Task: estimate the HSE06 result for TiS2 (space group R-3m).
Answer: high-frequency dielectric constant ε$_{∞}$ 10.5, refractive index 3.24, birefringence 1.482, R (below E$_{g}$) 0.279 and high-frequency polarizability α$_{∞}$ 11.5 Å³ per formula unit
Measurements on TiS2 (P-3m1) find an electronic permittivity of 13.7 (in the basal plane, infrared reflectivity) and a refractive index of 3.79 (at 589 nm, only one index listed).

Q: What does r²SCAN give for BiTh2N2 (space group I4/mmm)?
A: The bulk elastic modulus is 74 GPa.

Q: What does r²SCAN give for a (1 0 3) slab of tetragonal BaIr$_{2}$B$_{2}$ (barium iridium boride) (space group I4/mmm, tetragonal) (terminated by a half-occupied layer of Ba, with B beneath)?
A: The specific surface energy is 1.44 J/m².

Task: estimate the rVV10 result for a neutral Cl vacancy in Ag2RhCl6 (space group R-3) (36-atom cell, from the pure elements).
Answer: formation energy E$_{f}$ 1.63 eV

Task: estimate the r²SCAN result for orthorhombic NbRh intermetallic (space group Pmma, orthorhombic).
Answer: ΔH$_{f}$ -0.45 eV atom⁻¹

Task: estimate the r²SCAN+rVV10 result for rhombohedral rubidium hexabromouranate(V) (RbUBr$_{6}$) (space group R$\bar{3}$, rhombohedral).
Answer: calculated VBM–CBM gap 1.56 eV

Task: estimate the r²SCAN result for rhombohedral LaRh$_{3}$ intermetallic (space group R$\bar{3}$m, rhombohedral).
Answer: total e–ph coupling constant 1.12, partial λ of the lowest three phonon branches relative to λ$_{tot}$ 50 %, SC transition temperature (Tc) 5.8 K, anisotropic T$_{c}$ 6.2 K, superconducting transition temperature from the McMillan formula 6.0 K and critical temperature T$_{c}$ estimated with the Allen–Dynes equation 6.5 K
When LaRh3 (phase not stated) is measured, the superconducting temperature is 2.6 K.

Task: estimate the r²SCAN result for tetragonal SrFeZnGa$_{2}$ intermetallic (space group P4/mmm, tetragonal).
Answer: Drude plasma energy ħΩ_p 1.23 eV, v$_{F}$,rms 3.25 ×10⁵ m/s, λ × ρ$_{0}$ 117 ×10⁻¹⁶ Ω m², lowest Drude plasma frequency 1.03 eV, largest principal plasma frequency 1.32 eV and resistivity–mean free path product along the best axis 104 ×10⁻¹⁶ Ω m²

Task: estimate the HSE06 result for InGaSe2 (space group Imma) (remark: doubtful: it includes the strain energy of another functional's geometry).
Answer: ΔH$_{f}$ -0.42 eV atom⁻¹

Task: estimate the r²SCAN result for CaSc5S6 (space group C2/m).
Answer: shear modulus μ 58.4 GPa, elastic modulus (E) 146 GPa, Poisson's ratio 0.25, calculated density 3.45 g/cc, hydrostatic bulk modulus 97.6 GPa and A$_{U}$ 1.1

Q: What does r²SCAN give for trigonal TiTa$_{2}$Fe$_{8}$Al intermetallic (space group P3m1, trigonal)?
A: The electronic density of states N(E$_{F}$) with SO coupling is 0.64 per eV per atom and the cohesive energy with SOC is 5.15 eV atom⁻¹.

Task: estimate the r²SCAN result for triclinic CsPt(SO$_{4}$)$_{2}$ (space group P$\bar{1}$, triclinic) (at 300 K).
Answer: median group velocity v$_{g}$ of the heat carriers 1.6 km/s and thermal-conductivity-weighted median phonon lifetime 3.5 ps

Q: What does r²SCAN give for orthorhombic Ga$_{2}$Al$_{2}$Sb$_{2}$O$_{9}$ (space group Pbam, orthorhombic)?
A: The number of electrons in occupied 4s states per Ga atom is 0.5, the gallium 4s band centre (filled states only, valence band top at zero) is -6.29 eV, the number of electrons in occupied 4p states per Ga atom is 0.8, the gallium 4p band centre (filled states only, valence band top at zero) is -3.94 eV, the number of electrons in occupied 3p states per Al atom is 0.7 and the aluminum 3p band centre (filled states only, valence band top at zero) is -4.28 eV.

Task: estimate the r²SCAN+U result for weberite-type Ag$_{2}$NiCrF$_{7}$ (space group Imma, orthorhombic) (at 300 K).
Answer: 3rd-order/2nd-order force ratio in percent for thermal displacements with classical statistics 22, percentage contribution of four-phonon processes to the scattering of heat-carrying phonons 26 and percent of lattice heat conduction due to interband phonon tunneling 49

Q: What does HSE06+BSE give for C5H3I2N (space group Fmm2)?
A: The binding energy of the lowest Q = 0 exciton is 1.460 eV, the lowest optically allowed excitonic transition energy is 3.151 eV and the index of refraction n at a wavelength of 589 nm accounting for electron-hole attraction is 2.099.

Q: What does r²SCAN+U give for trigonal Tl$_{3}$Cu$_{2}$NiF$_{9}$ (thallium copper nickel fluoride) (space group P$\bar{3}$m1, trigonal)?
A: The Fermi-level spin polarization is -100 %.

Q: What does r²SCAN give for rhombohedral BaCa$_{2}$V$_{2}$O$_{8}$ (barium calcium vanadium oxide) (space group R$\bar{3}$, rhombohedral) (at 300 K)?
A: The lattice thermal conductivity along the a axis is 2.0 W/(m K), the lattice contribution to the b-axis thermal conductivity is 2.0 W/(m K) and the κ$_{lat}$ (c axis) is 2.4 W/(m K).

Task: estimate the r²SCAN+rVV10 result for Ni$_{2}$Si(101)/WS$_{2}$(0001) (remark: this method failed a lab check: work of separation).
Answer: work of interfacial separation 0.955 J/m²

Task: estimate the r²SCAN with HSE06 band edges result for the Li$_{Sr}$ defect in orthorhombic Sr$_{2}$BN$_{2}$F (space group Pnma, orthorhombic) (site 4c at 0.18 0.25 0.52, in the growth that favours it most) (remark: further charges may be stable).
Answer: E$_{form}$ (E$_{F}$ at midgap) 1.87 eV

Task: estimate the r²SCAN result for the (001) surface of WCoB (space group Pnma) (no spin).
Answer: work function φ 4.68 eV

Task: estimate the r²SCAN+U+rVV10 result for Rb2LiCrBr6 (space group P-3m1).
Answer: mean Bader charge on rubidium atoms 0.87 e, mean Bader charge on lithium atoms 0.90 e, mean Bader charge on chromium atoms 1.49 e and mean Bader charge on bromine atoms -0.69 e

Q: What does r²SCAN shifted to the HSE06 gap give for rhombohedral Mg$_{3}$AsN (space group R$\bar{3}$c, rhombohedral)?
A: The n(0) is 2.88, the high-frequency dielectric constant ε$_{∞}$ is 8.28, the n at 589 nm is 3.24, the optical birefringence (λ → ∞) is 0.006, the birefringence at 589 nm is 0.009 and the direct optical absorption onset E$_{onset}$ at 1 μm⁻¹ is 2.33 eV.

Q: What does r²SCAN give for monoclinic AuIn$_{2}$ intermetallic (space group C2/m, monoclinic)?
A: The calculated VBM–CBM gap is 0.00 eV.
When AuIn2 (Fm-3m) is measured, the band gap is 0 eV (a metal, no gap).

Task: estimate the PBE0 result for interstitial F next to interstitial H in InGaZnO4 (space group P2/m) (an ordered alloy) (remark: F_i–H_i(+2) is lower with its parts further apart; the host may rearrange around F_i–H_i(+2); F_i(+1) can rearrange into a lower defect; F_i can rearrange into a lower defect).
Answer: pairing energy for (F$_{i}$-H$_{i}$)$^{2+}$ from F$_{i}^{+}$ + H$_{i}^{+}$ (energy cost of separating the pair) 0.03 eV

Task: estimate the r²SCAN result for cubic Zr$_{4}$Ir$_{7}$Ga$_{6}$ intermetallic (space group Im$\bar{3}$m, cubic).
Answer: ΔH$_{f}$ -0.81 eV atom⁻¹

Q: What does r²SCAN give for orthorhombic Bi$_{3}$SnO$_{7}$ (bismuth tin oxide) (space group C222$_{1}$, orthorhombic)?
A: The n-type DOS effective mass is 5.8 m_e, the effective conduction band density of states (300 K) is 3.5e+20 cm^-3, the energy separation to the next conduction band of the same spin is 0.00 eV, the effective mass of holes is 4.9 m_e, the m$_{dh}$* is 7.2 m_e and the 300 K effective density of valence-band states N$_{V}$ is 4.8e+20 cm^-3.

Task: estimate the r²SCAN result for Sr2Rh2Zn15 (space group R-3m).
Answer: shortest Zn–Zn bond length 2.52 Å, d$_{NN}$(Rh–Zn) 2.72 Å and d$_{NN}$(Sr–Rh) 3.09 Å

Q: What does HISS give for the I$_{S}$ defect (site 1 of 2) in rhombohedral Sc$_{8}$As$_{3}$SeS$_{4}$ (space group R$\bar{3}$m, rhombohedral) (1 in 8)?
A: The DOS near E$_{F}$ (about ±0.4 eV) is 0.353 states/eV per atom.

Q: What does HSE06 give for the N$_{S}$ defect in monoclinic Ag$_{2}$Ga$_{2}$Se$_{3}$S (space group C2, monoclinic)?
A: The (-/0) CTL above the VBM is 0.35 eV and the (-/0) CTL below the CBM is 1.29 eV.

Q: What does r²SCAN+rVV10 give for triclinic SrAgBr$_{6}$ (strontium silver bromide) (space group P$\bar{1}$, triclinic)?
A: The energy offset ΔE to the next same-spin valence band is 0.31 eV.

Task: estimate the r²SCAN result for Zr–Ni–Cu metallic glass (62 at.% Zr, 21 at.% Ni and 17 at.% Cu) (remark: a learned potential made the glass).
Answer: mass density (ρ) 7.18 g/cc

Task: estimate the r²SCAN+rVV10 result for the tetragonal ZnSiBi$_{2}$ (2 1 3) surface (space group I$\bar{4}$2d, tetragonal).
Answer: specific surface energy 0.65 J/m²